Calculated properties

According to r²SCAN+rVV10, MgInAlTe4 (I-4) has a vibrational entropy (50 K) of 53.9 J/(mol K), a vibrational entropy (100 K) of 121.8 J/(mol K), a vibrational entropy (200 K) of 219.1 J/(mol K), a vibrational entropy (298 K) of 282.8 J/(mol K), a vibrational entropy (600 K) of 401.8 J/(mol K) and a vibrational entropy (1000 K) of 490.0 J/(mol K).
According to r²SCAN, KAgF4 (I4/mcm) has a vibrational entropy (50 K) of 28.8 J/(mol K), a vibrational entropy (100 K) of 70.2 J/(mol K), a vibrational entropy (200 K) of 137.4 J/(mol K), a vibrational entropy (298 K) of 186.0 J/(mol K), a vibrational entropy (600 K) of 282.6 J/(mol K) and a vibrational entropy (1000 K) of 357.0 J/(mol K).